Computed values

Q: What does PBEsol give for Nb$_{2}$CoSi$_{3}$ [Cmmm]?
A: The unit cell volume (12 atoms) is 165.7 Å³.

Task: estimate the LDA result for Y$_{2}$InAlN$_{4}$ [P3m1].
Answer: unit cell volume 119.3 Å³ and number of formula units Z 1

Q: What does r2SCAN give for VO$_{2}$F [Cc]?
A: The unit cell volume (16 atoms) is 194.4 Å³.

Task: estimate the PBE result for TiNbMo$_{2}$N$_{4}$ [Cm].
Answer: unit cell volume 165.3 Å³, number of formula units Z 2 and volume per atom 10.33 Å³